CsICl2 (space group Pa-3)
functional: DFT (r2SCAN)
unit cell volume: 647.2 Å³
number of atoms in the cell: 16

BaIr (space group Cmcm)
functional: MACE-MPA-0 (machine-learned potential)
unit cell volume (8 atoms): 251.7 Å³

scheelite CaWO4
functional: DFT (PBEsol)
conventional cell volume: 307.0 Å³
number of atoms in the cell: 24

Li3ScP2 (space group P-3m1)
functional: DFT (r2SCAN)
unit cell volume: 87.66 Å³
number of formula units Z: 1
volume per atom: 14.61 Å³